When Y2MnS4 [Cmc21] is calculated with HSE06, the calculated VBM–CBM gap is 2.07 eV.
We ran r²SCAN with HSE06 band edges on F on Te's site in Cu2MgSiTeSe3 [Cm] and found that its charge-state transition level (+/−) referenced to the VBM is 1.14 eV and its charge-state transition level (+/−) under the CBM is 0.63 eV.
We ran r²SCAN on Sc$_4$PSe$_3$ [Cmmm] and found that its N(E$_F$) is 0.47 per eV per atom.
When GaIr$_2$CaGe [P4/nmm] is calculated with r²SCAN, the magnitude of C$_Q$(Ga) is 5.84 MHz, the highest pure quadrupole resonance frequency of gallium is 2.92 MHz, the zz component of the Ge electric-field-gradient tensor in its principal axis system is -5.36 ×10²¹ V/m², the EFG asymmetry parameter η at the Ge site is 0.00, the magnitude of C$_Q$(Ge) is 25.4 MHz and the highest pure quadrupole resonance frequency of germanium is 4.23 MHz.
We ran r²SCAN on a dilute Ni solute in Zr2InN [P63/mmc] (remark: it replaces In; with a chemical potential of -0.57 eV for the replaced atom) and found that its heat of solution ΔH$_{sol}$ from the pure element is 0.82 eV.
When PtMnSe$_2$S$_2$ [P2/m] (4 + 4 superlattice) is calculated with r²SCAN+rVV10, the index of refraction n for 193 nm light is 1.706 and the 193 nm extinction coefficient is 1.212.
We ran r²SCAN on the (01-12) surface of TiRu4Ga5 [P-3m1] and found that its surface energy per unit area is 1.58 J m-2.
When amorphous B$_{0.6}$Al$_{0.27}$Ge$_{0.08}$P$_{0.05}$O$_{1.59}$ is calculated with r²SCAN+rVV10 (remark: a learned potential made the glass), the ρ is 2.388 g/cm³, the modulus of elasticity is 52.137 GPa, the average number of nearest neighbors per cation is 3.530, the mean bond length ⟨d⟩ is 1.548 Å and the energy of formation is -2.591 eV per atom.